First-principles data

monoclinic FeNdRa2O5 [P21/c, #14] / r²SCAN+U / unit-cell volume: 658.8 Å³ / number of formula units Z: 4